r²SCAN with spin–orbit coupling run on ordered GeTe0.75Se0.25 [R3m], holes (remark: The undoped crystal's own electrons and holes change the coefficient by 10 μV/K or more up to 10¹⁹ per cm³ at 600 K and up to 10²⁰ at 900 K, and the second set's often at heavier doping and lower temperature too. Those values hang on the gap, and on giving electrons and holes the same relaxation time. r2SCAN usually makes a gap too narrow. HSE06 gives these bands a gap of 0.42 eV) finished: (S²σ/τ)_max at T = 300 K = 22 ×10¹⁰ W/(m K² s), (S²σ/τ)_max at T = 600 K = 60 ×10¹⁰ W/(m K² s), (S²σ/τ)_max at T = 900 K = 89 ×10¹⁰ W/(m K² s)